At the PET-MAD-S 1.6+D3(BJ) (machine-learned potential) level, tetragonal Ru2Si3 in P-4c2 shows a cell volume V (Z = 4) of 271.2 Å³ and a volume per atom of 13.56 Å³. At the BEEF-vdW level, β-triniobium octabromide shows a volume of the unit cell (hexagonal axes) of 1866 Å³ and a number of atoms in the cell of 66. According to r2SCAN+rVV10, lutetium sulfide in Pnma has a unit cell volume (20 atoms) of 400.8 Å³. At the r²SCAN level, Y3AlSi3 in Cmcm shows a unit cell volume of 581.3 Å³, a number of atoms in the cell of 28 and a volume per atom of 20.76 Å³.